Computed values

| formula | space group | system | method | remark | result |
|---|---|---|---|---|---|
| RuAsP | P2/m | at 300 K | DFT (r2SCAN) | - | median free path (heat carriers) 69 nm; median speed (heat carriers) 3.5 km/s; median lifetime (heat carriers) 18 ps |
| C$_{13}$H$_{13}$NO$_3$S | P$\bar{1}$ | - | r2SCAN+rVV10 | - | hole mass (at 10° from [101]) 4.9 m_e; hole mass (at 16° from the normal to the ac plane) 18 m_e |
| Y5AlSi2 | I4/mcm | - | DFT (r2SCAN) | - | bulk modulus 59 GPa |
| Gd$_3$Am$_2$O$_{10}$ | C2/m | - | DFT (r2SCAN) | - | volume 12.9 Å³/atom |
| CuInSiS$_4$ | I$\bar{4}$ | - | DFT (r2SCAN) | signs depend on the cell's orientation | piezoelectric stress coefficient (e14) 0.15 C/m²; piezoelectric stress coefficient (e15) 0.08 C/m²; piezoelectric stress coefficient (e31) 0.15 C/m²; piezoelectric stress coefficient (e36) 0.31 C/m² |
| Nb3W3Mo2 | Cmm2 | +1% uniaxial strain along [100] | DFT (r2SCAN) | - | longest distance from Nb to its first shell of neighbours 3.325 Å; mean transverse strain -0.283 % |
| TiAs | P6$_3$/mmc | - | r2SCAN+rVV10 | - | density 5.96 g/cm³; energy above competing phases -148 meV/atom; cohesive energy 5.07 eV/atom; states at Fermi level 0.45 per eV per atom |
| CsInNpCl6 | P312 | - | r2SCAN+U | - | sizes of spin moments (with spin-orbit coupling, Np) 2.74 μB; net spin moment (with spin-orbit coupling) 2.87 μB per formula unit |
| Fe$_5$O$_7$F$_3$ | Pmn2$_1$ | - | r2SCAN+U | - | energy above hull 101 meV/atom; density 4.68 g/cm³ |
| Ag (001)/YF$_3$ (010) | - | - | r2SCAN+rVV10 | - | spacing 2.55 Å |
| rutile GeO2 | P42/mnm | O vacancy, in the growth that favours it most | r2SCAN with HSE06 band edges | further charges may be stable | formation energy with Fermi level at valence band top (charge +2) -2.55 eV; formation energy with Fermi level at valence band top (charge +1) -0.07 eV; formation energy with Fermi level at valence band top (charge 0) 2.37 eV |
| BaNbF7 | P21/m | at 300 K | DFT (r2SCAN) | - | lattice thermal conductivity within one 100 nm grain (a) 0.70 W/(m K); lattice thermal conductivity within one 100 nm grain (b) 0.79 W/(m K); lattice thermal conductivity within one 100 nm grain (c) 0.84 W/(m K) |
| LiNbIrIn | F$\bar{4}$3m | - | PBEsol+DMFT | - | largest lasting moment of a d shell in the paramagnet 0.000 μB; largest instantaneous moment of a d shell 1.733 μB |
| Y$_4$Rh$_3$Cu | P4/mmm | - | DFT (r2SCAN) | - | reflectance (450 nm) 38 %; reflectance (550 nm) 41 %; reflectance (633 nm) 52 %; reflectance (650 nm) 55 % |
| LiAgNpBr$_6$ | P$\bar{3}$1c | - | r2SCAN+rVV10 | - | nearest neighbours (Li–Br) 2.72 Å; nearest neighbours (Np–Br) 2.77 Å; nearest neighbours (Ag–Br) 2.85 Å |
| ScRhZn | Cmcm | - | DFT (r2SCAN) | - | states at the Fermi level per eV per atom of its element (Sc 3d) 0.77; states at the Fermi level per eV per atom of its element (Rh 4d) 0.27; states at the Fermi level per eV per atom of its element (Zn 3d) 0.014 |